Calculated properties

[r2SCAN meta-GGA] Cd2 Cl3 Ge2 N3 (space group R3): cell volume (hexagonal axes) = 502.3 Å³, number of atoms in the cell = 30, volume per atom = 16.74 Å³
[r2SCAN+rVV10] H3 Se1 Y2 (space group P4/nmm): cell volume V (Z = 2) = 170.2 Å³